[GFN1-xTB (tight binding)] Cu7Cd [Fm-3m], at 20 GPa: volume = 12 Å³ per atom
[PET-OMAD-S+D3(BJ) (machine-learned potential)] HfSeH2 [R-3m]: volume = 12 Å³ per atom
[SevenNet-l3i5+D3(BJ) (machine-learned potential)] Ga2CdGeO6 [P-3m1]: volume = 12 Å³ per atom
[PBEsol] BiLaO2Te [I4mm]: volume = 21 Å³ per atom